First-principles data

Formula; Symmetry; Case; Theory; Remark; Cleavage energy [J/m²]
MoWS₂Se₂; Pm; freestanding sheet, 1 layer; PBE+D3(BJ); -; 0.53
ZrSeTe; P3̄m1; freestanding sheet, 2 layers; LDA; -; 0.24
4H-SnS2; P63mc; sheet, 2 layers; PBE+D3(BJ); -; 0.33
Bi3Se4; R-3m; sheet, 1 layer; PBE+D3(BJ); -; 0.39
Sb2SeTe2; R3m; sheet, 3 layers; PBE+D3(BJ); -; 0.52
BiAsSeTe₂; R3m; freestanding sheet, 1 layer; PBE+D3(BJ); -; 0.47
ReMoS₄; Pm; freestanding sheet, 2 layers; PBE+D3(BJ); -; 0.59
AgSiF₆; P1̄; freestanding sheet, 1 layer; PBE+D3(BJ); -; 0.34
ZrTaS₄; P2/m; freestanding sheet, 4 layers; PBE+D3(BJ); -; 0.55
HfSSe; P3m1; freestanding sheet, 3 layers; PET-OMAD-S+D3(BJ) (machine-learned potential); -; 0.71
Bi₅SbSeTe₈; Cm; freestanding sheet, 1 layer; MACE-MPA-0+D3(BJ) (machine-learned potential); -; 0.47
Sb6SSe4Te4; Cm; sheet, 2 layers; r2SCAN+D3(BJ); -; 0.33
alpha-plumbous oxide; -; freestanding sheet, 2 layers; rev-vdW-DF2; -; 0.29
1T-TiSe2; P-3m1; sheet, 3 layers; PBE+D3(BJ); -; 0.60
W₄Se₇S; R3m; freestanding sheet, 2 layers; PET-OMAD-S+D3(BJ) (machine-learned potential); -; 0.94
SnSSe; P63mc; sheet, 2 layers; PBE+D3(BJ); -; 0.36
InBi₂SbTe₆; Pm; freestanding sheet, 2 layers; MACE-MPA-0+D3(BJ) (machine-learned potential); -; 0.49
Sn₂S₃Se; Pm; freestanding sheet, 2 layers; PET-OMat-S+D3(BJ) (machine-learned potential); -; 0.33
BiSbTe₃; R3m; freestanding sheet, 3 layers; PBEsol+D3(BJ); doubtful: it includes the strain energy of another functional's geometry; 0.74
Ga₃In₃Se₂Te₄; Cm; freestanding sheet, 1 layer; r2SCAN+D3(BJ); -; 0.23
HfNbS4; P2/m; sheet, 1 layer; rev-vdW-DF2; -; 0.44
MoPBr; P6₃mc; freestanding sheet, 3 layers; LDA; -; 0.88
Cd₂AsPSe₆; R3; freestanding sheet, 1 layer; MACE-MPA-0+D3(BJ) (machine-learned potential); -; 0.34
Hf₃S₄Se₂; C2/m; freestanding sheet, 1 layer; PBE+D3(BJ); -; 0.40
NbOI₂ (niobium oxydiiodide); C2; freestanding sheet, 1 layer; r2SCAN+D3(BJ); -; 0.26
TiZrS₆; Pm; freestanding sheet, 2 layers; PBE+D3(BJ); -; 0.44
Sn₃GeO₄; I4mm; freestanding sheet, 1 layer; rev-vdW-DF2; -; 0.42
WTeS; C2/m; freestanding sheet, 2 layers; PBE+D3(BJ); -; 0.56
ZnPbTe₂; P6₃mc; freestanding sheet, 3 layers; LDA; -; 0.19
Nb₂O₅ (diniobium pentoxide); P2₁/m; freestanding sheet, 2 layers; MACE-MPA-0+D3(BJ) (machine-learned potential); -; 0.49
FeOCl (iron(III) oxychloride); Pmmn; freestanding sheet, 3 layers; optB88-vdW; not the ground state; 0.27
Sn3SSe5; P31m; sheet, 1 layer; r2SCAN+D3(BJ); -; 0.29